At the r2SCAN with HSE06 band edges level, $\mathrm{Cl_{O}}$ in GeO$_{6}$Te$_{2}$ in No. 14 (4e Wyckoff site, (x, y, z) = (0.19, 0.09, 0.24)) shows a zero phonon line (hole capture at charge 0) of 3.13 eV, a relaxation energy (hole capture at charge 0) of 1.34 eV, a mean phonon energy (hole capture at charge 0) of 40 meV, a classical barrier to nonradiative capture (hole capture at charge 0) of 0.60 eV, an emission peak if radiative (hole capture at charge 0) of 1.79 eV and an emission width at 300 K (hole capture at charge 0) of 0.67 eV.